First-principles data

Sc3GeN2 (space group P63/mmc, #194) | PBEsol with the coupling to phonons | Sommerfeld coefficient γ 3.43 mJ/(mol K²)